{"formula": "hexagonal neodymium oxide", "xc": "derived from HSE06, and from the Bethe-Salpeter equation (on r2SCAN's bands, from G0W0's gap), with any spin-orbit correction", "first bright exciton energy with spin-orbit correction [eV]": 5.74}
{"formula": "Sc₄Ba₃O₉", "sg": "R3̄m, rhombohedral", "xc": "derived from HSE06, and from the Bethe-Salpeter equation (on r2SCAN's bands, from G0W0's gap), with any spin-orbit correction", "first bright exciton energy with spin-orbit correction [eV]": 5.29}
{"formula": "ErRb₂Cl₅", "sg": "Pnma, orthorhombic", "xc": "derived from HSE06, and from the Bethe-Salpeter equation (on r2SCAN's bands, from G0W0's gap), with any spin-orbit correction", "first bright exciton energy with spin-orbit correction [eV]": 7.13}